Formula, Symmetry, Method, Result
La3Rh8In, "R3m, no. 160", r2SCAN meta-GGA, "In 5s PDOS per atom integrated over occupied states 1.2; indium 5s band centre (filled states only, Fermi level at zero) -5.73 eV; In 5p PDOS per atom integrated over occupied states 1.8; indium 5p band centre (filled states only, Fermi level at zero) -3.15 eV"
AgScTe2, "P-421m, no. 113", r²SCAN+rVV10, Te 5p PDOS per atom integrated over occupied states 4.7; centroid of the occupied Te 5p PDOS (E_VBM = 0) -3.02 eV
ScHf3Ir2, Pmc21, r2SCAN meta-GGA, "Sc 3d PDOS per atom integrated over occupied states 1.8; scandium 3d band centre (filled states only, Fermi level at zero) -1.94 eV; Hf 5d PDOS per atom integrated over occupied states 3.0; hafnium 5d band centre (filled states only, Fermi level at zero) -2.44 eV; Ir 5d PDOS per atom integrated over occupied states 7.9; iridium 5d band centre (filled states only, Fermi level at zero) -3.26 eV"
Y2AgAu3Zn4, "P-4m2, no. 115", r2SCAN meta-GGA, "Y 4d PDOS per atom integrated over occupied states 2.3; yttrium 4d band centre (filled states only, Fermi level at zero) -2.42 eV; Ag 4d PDOS per atom integrated over occupied states 9.8; silver 4d band centre (filled states only, Fermi level at zero) -5.11 eV; Au 5d PDOS per atom integrated over occupied states 9.7; gold 5d band centre (filled states only, Fermi level at zero) -5.12 eV"
LaCoSi, P4/nmm, r²SCAN+rVV10, "La 5d PDOS per atom integrated over occupied states 2.4; lanthanum 5d band centre (filled states only, Fermi level at zero) -2.12 eV; La 4f PDOS per atom integrated over occupied states 0.2; lanthanum 4f band centre (filled states only, Fermi level at zero) -1.79 eV; Co 3d PDOS per atom integrated over occupied states 7.9; cobalt 3d band centre (filled states only, Fermi level at zero) -2.11 eV"
AuRhS2, "R-3m, no. 166", r2SCAN meta-GGA, Au 5d PDOS per atom integrated over occupied states 9.5; centroid of the occupied Au 5d PDOS (E_VBM = 0) -3.13 eV; Rh 4d PDOS per atom integrated over occupied states 7.8; centroid of the occupied Rh 4d PDOS (E_VBM = 0) -2.59 eV; S 3p PDOS per atom integrated over occupied states 4.4; centroid of the occupied S 3p PDOS (E_VBM = 0) -3.92 eV
Th(SO4)2·9H2O, "P21/m, no. 11", r²SCAN+rVV10, Th 6d PDOS per atom integrated over occupied states 1.3; centroid of the occupied Th 6d PDOS (E_VBM = 0) -4.02 eV; Th 5f PDOS per atom integrated over occupied states 0.5; centroid of the occupied Th 5f PDOS (E_VBM = 0) -2.74 eV; H 1s PDOS per atom integrated over occupied states 0.4; centroid of the occupied H 1s PDOS (E_VBM = 0) -6.53 eV
CsBiCdCl6, "P312, no. 149", r²SCAN+rVV10, Cs 5p PDOS per atom integrated over occupied states 6.0; centroid of the occupied Cs 5p PDOS (E_VBM = 0) -6.08 eV; Bi 6s PDOS per atom integrated over occupied states 2.0; centroid of the occupied Bi 6s PDOS (E_VBM = 0) -8.58 eV; Bi 6p PDOS per atom integrated over occupied states 1.8; Cd 4d PDOS per atom integrated over occupied states 10
VAu4, "I4/m, no. 87", r2SCAN meta-GGA, "V 3d PDOS per atom integrated over occupied states 3.8; vanadium 3d band centre (filled states only, Fermi level at zero) -1.50 eV; Au 5d PDOS per atom integrated over occupied states 9.7; gold 5d band centre (filled states only, Fermi level at zero) -4.73 eV"
PtH2Cl6, "C2/c, no. 15", r²SCAN+rVV10, Pt 5d PDOS per atom integrated over occupied states 8.0; centroid of the occupied Pt 5d PDOS (E_VBM = 0) -3.78 eV; H 1s PDOS per atom integrated over occupied states 0.4; centroid of the occupied H 1s PDOS (E_VBM = 0) -4.98 eV; Cl 3p PDOS per atom integrated over occupied states 5.3; centroid of the occupied Cl 3p PDOS (E_VBM = 0) -2.14 eV
Ag3Zn3Al2, C2/m, r2SCAN meta-GGA, "Ag 4d PDOS per atom integrated over occupied states 9.8; silver 4d band centre (filled states only, Fermi level at zero) -5.73 eV; Zn 3d PDOS per atom integrated over occupied states 10; zinc 3d band centre (filled states only, Fermi level at zero) -7.99 eV; Al 3p PDOS per atom integrated over occupied states 2.9; aluminum 3p band centre (filled states only, Fermi level at zero) -4.09 eV"
NiPd2Te2, "Ibam, no. 72", r2SCAN meta-GGA, "Te 5p PDOS per atom integrated over occupied states 4.1; tellurium 5p band centre (filled states only, Fermi level at zero) -4.57 eV"
Ag4MnCl6F, "F-43m, no. 216", r²SCAN+U+rVV10, "Ag 4d PDOS per atom integrated over occupied states 9.8; silver 4d band centre (filled states only, Fermi level at zero) -2.02 eV; Mn 3d PDOS per atom integrated over occupied states 5.1; manganese 3d band centre (filled states only, Fermi level at zero) -3.75 eV; Cl 3p PDOS per atom integrated over occupied states 5.6; chlorine 3p band centre (filled states only, Fermi level at zero) -2.91 eV"
MgAl, "Pmma, no. 51", r2SCAN meta-GGA, "Al 3p PDOS per atom integrated over occupied states 2.8; aluminum 3p band centre (filled states only, Fermi level at zero) -3.24 eV"
BaRuAs, "P4/nmm, no. 129", r²SCAN+rVV10, "As 4p PDOS per atom integrated over occupied states 3.8; arsenic 4p band centre (filled states only, Fermi level at zero) -3.95 eV"
K3HF2, "Immm, no. 71", r2SCAN meta-GGA, K 3p PDOS per atom integrated over occupied states 6.0; centroid of the occupied K 3p PDOS (E_VBM = 0) -12.69 eV; H 1s PDOS per atom integrated over occupied states 1.6; centroid of the occupied H 1s PDOS (E_VBM = 0) -0.40 eV; F 2p PDOS per atom integrated over occupied states 5.8; centroid of the occupied F 2p PDOS (E_VBM = 0) -3.20 eV
SrScZn4, P6/mmm, r2SCAN meta-GGA, "Sc 3d PDOS per atom integrated over occupied states 2.4; scandium 3d band centre (filled states only, Fermi level at zero) -1.58 eV; Zn 3d PDOS per atom integrated over occupied states 10; zinc 3d band centre (filled states only, Fermi level at zero) -7.23 eV"
Sr2MnAsO6, "I4/m, no. 87", r²SCAN+U, O 2p PDOS per atom integrated over occupied states 5.1; centroid of the occupied O 2p PDOS (E_VBM = 0) -2.94 eV
Zr5Sn3Ge, "P63/mcm, no. 193", r2SCAN meta-GGA, "Ge 4s PDOS per atom integrated over occupied states 1.3; germanium 4s band centre (filled states only, Fermi level at zero) -9.02 eV; Ge 4p PDOS per atom integrated over occupied states 2.9; germanium 4p band centre (filled states only, Fermi level at zero) -3.02 eV"
Na2Ca3Br6Cl2, R-3m, r²SCAN+rVV10, Br 4p PDOS per atom integrated over occupied states 5.7; centroid of the occupied Br 4p PDOS (E_VBM = 0) -0.97 eV; Cl 3p PDOS per atom integrated over occupied states 5.8; centroid of the occupied Cl 3p PDOS (E_VBM = 0) -1.83 eV
ZrPd9Bi2, "P4/mmm, no. 123", r2SCAN meta-GGA, "Bi 6p PDOS per atom integrated over occupied states 3.0; bismuth 6p band centre (filled states only, Fermi level at zero) -4.56 eV"
BaLaNi2P2, "P-3m1, no. 164", r2SCAN meta-GGA, "Ba 5p PDOS per atom integrated over occupied states 6.0; barium 5p band centre (filled states only, Fermi level at zero) -13.57 eV; La 5d PDOS per atom integrated over occupied states 2.2; La 4f PDOS per atom integrated over occupied states 0.2; lanthanum 4f band centre (filled states only, Fermi level at zero) -1.78 eV; Ni 3d PDOS per atom integrated over occupied states 8.9"
C4H6LiN3O6, P-1, r²SCAN+rVV10, C 2p PDOS per atom integrated over occupied states 2.3; centroid of the occupied C 2p PDOS (E_VBM = 0) -5.51 eV; O 2p PDOS per atom integrated over occupied states 4.8; centroid of the occupied O 2p PDOS (E_VBM = 0) -2.78 eV; N 2p PDOS per atom integrated over occupied states 3.3; centroid of the occupied N 2p PDOS (E_VBM = 0) -4.15 eV
TlCa3I8, "R-3m, no. 166", r²SCAN+rVV10, "Tl 6s PDOS per atom integrated over occupied states 1.7; thallium 6s band centre (filled states only, Fermi level at zero) -4.99 eV; Tl 6p PDOS per atom integrated over occupied states 1.3; I 5p PDOS per atom integrated over occupied states 5.5; iodine 5p band centre (filled states only, Fermi level at zero) -2.07 eV"